Computed values

[r2SCAN] hafnium ditelluride (HfTe2) in P6_3mc, at 1.5 GPa: density of states within about 0.2 eV of the Fermi energy = 0.220 states/eV per atom
[r2SCAN] MgBeS2 (magnesium beryllium sulfide) in Cm: high-frequency dielectric constant ε_∞ = 4.35, ionic permittivity = 2.93, refractive index = 2.09, birefringence = 0.011, below-gap reflectance = 0.124, optical polarizability = 9.18 Å³ per formula unit
[rev-vdW-DF2] Sn3S5Te in Cm, fixed W3S5Te cell: density of states within about 0.2 eV of the Fermi energy = 0.344 states/eV per atom
[r²SCAN+rVV10 with HSE06 band edges] TiN (100) (Fm-3m)/AgAlO2 (10-10) (P6_3/mmc) stack (remark: this method failed a lab check: a barrier's change between two metals on one substrate): n-type barrier height = 0.179 eV, p-type barrier height = 2.70 eV
[r²SCAN+rVV10] SrMgI4 (strontium magnesium iodide) in P2/m: m_dh* = 1.4 m₀, valence-band effective DOS at room temperature = 4.3e+19 cm⁻³, E(VB) − E(VB−1) = 0.10 eV
[HSE06] cubic scandium fluoride, substitutional O on the F site: transition level ε(+1/+2) measured from the VBM = 1.06 eV, transition level ε(+1/+2) measured down from the CBM = 7.74 eV, transition level ε(0/+1) measured from the VBM = 2.08 eV, transition level ε(0/+1) measured down from the CBM = 6.71 eV, transition level ε(-1/0) measured from the VBM = 4.33 eV, transition level ε(-1/0) measured down from the CBM = 4.47 eV
[r²SCAN+U] Rb3NpBr6 (rubidium neptunium bromide) in P2_1/c: volume per atom = 41.0 Å3/atom
[r2SCAN] SrBeAs2 (strontium beryllium arsenide) in Fmm2: principal EFG component V_zz at the Sr site = -0.84 ×10²¹ V/m², η_Q(Sr) = 0.37, unsigned quadrupole coupling constant (QCC) of Sr = 6.18 MHz, position of the highest-frequency peak in the strontium NQR spectrum = 1.02 MHz, principal EFG component V_zz at the Be site = -0.01 ×10²¹ V/m²
[r²SCAN+rVV10] Sn3GeTe4 in Cm: calculated direct band gap = 0.28 eV
[PBEsol] Ni4AuS8 (nickel gold sulfide) in F-43m, neutral S-site vacancy (3-fold site), 26-atom supercell, referenced to the pure elements: formation energy E_f = 0.74 eV
[HSE06] Co2Pt intermetallic, slab cut parallel to the (110) plane, slab thickness ca. 7 Å, Miller indices {100} in the underlying cubic lattice, Rh substitution at the outermost Co positions (remark: doubtful: the cells may be in different spin or electronic states, so their differences needn't come from the stated change): density of states within about 0.2 eV of the Fermi energy = 0.508 states/eV per atom, spin polarization near E_F = -35.75 %, maximum local spin moment = 2.284 Bohr magnetons
[r2SCAN] Ca2Pb3(AsO4)3Cl in P63/m: energy above the convex hull = 0.0 meV atom⁻¹, cohesive energy per atom = 4.62 eV atom⁻¹, ρ = 5.95 g/cm³, formation energy with SOC = -1.870 eV atom⁻¹ [lab value: density = 5.82 g/cm³ (hedyphane, single crystal, specific gravity, natural mineral)]
[r2SCAN] Ca2Cu7Al12 intermetallic in P-3: colour parameter L* = 85, color coordinate a* = -1, color parameter b* = 0.00, CIELAB chroma C* = 1
[r²SCAN+rVV10 with HSE06 band edges] I4mm BaSrTi2O6(100) [perovskite (110)] on F-43m AlP(110): hole barrier from the film into the substrate = -2.71 eV, electron barrier from the substrate into the film = -1.67 eV
[r2SCAN] Cu6InSn intermetallic in P-6m2: lattice parameter a = 5.500 Å, lattice parameter c = 4.263 Å, ρ = 9.144 g/cm³, average distance from each atom to its closest neighbor = 2.603 Å
[r²SCAN+rVV10] monolayer antimonene supported on IrO2 (110) (remark: the sheet didn't stay whole): unrelaxed work of separation W_sep = 2.449 J/m^2, equilibrium interlayer distance d_eq = 1.489 Å, work function Φ of the contact = 5.982 eV, vacuum level (VL) shift due to the added sheet = -1.749 eV